Simulation summary

r²SCAN+rVV10 predicts that the rubidium manganese selenide Rb2MnSe2 (Ibam) (temp. 300 K) has a median free path (heat carriers) of 12 nm, a median speed (heat carriers) of 1.5 km/s and a median lifetime (heat carriers) of 6.5 ps. r2SCAN meta-GGA gives YSc5N6 (C2/m) a hole Frohlich coupling of 0.749, a hole polaron binding of 58 meV, a hole polaron mass of 0.54 m_e and a mean longitudinal polar phonon of 76 meV. r²SCAN+rVV10 gives the cadmium manganese aluminum selenide CdMnAl4Se8 (P-4) a volume of 25.1 Å³/atom. SevenNet-0 (machine-learned potential) gives CuSn2 intermetallic (Fm-3m) a lowest optical phonon at the zone centre (negative if imaginary) of 80.87 cm⁻¹. AMSET (on r²SCAN's bands) predicts that the lanthanum gallium oxide La3Ga5O12 (Pm) has a mobility of electrons in the photodiode of 105.5 cm²/(V s) and a mobility of holes in the photodiode of 4.1 cm²/(V s). DFT (PBEsol) predicts that the cobalt selenide Co5Se8 (F-43m) (remark: without LO-TO splitting) has a highest zone-center phonon frequency of 297 cm-1. r2SCAN meta-GGA gives a (001)-oriented surface of scandium copper sulfide Sc3CuS (Cmcm) (terminated by ScCu over Sc) a work function of 3.60 eV. mBEEF gives SnPbK2GeSe4 (Cm) a mean electron effective mass of 0.39 m_e.